DFT results

crystal  symmetry  theory  result
WNi3  P63/mmc  AM05  cell volume V (8 atoms) 91.87 Å³
ZnK2Ge2O6  C2221  r²SCAN  cell volume V 676.7 Å³; number of formula units Z 4
Al$_{4}$NP$_{2}$As  R3m  PBEsol  cell volume V (hexagonal axes) 439.4 Å³; number of atoms in the cell 24; volume per atom 18.31 Å³
Li$_{2}$CsF$_{3}$  I4/mmm  mBEEF  cell volume V 164.0 Å³; number of formula units Z 2; volume per atom 13.67 Å³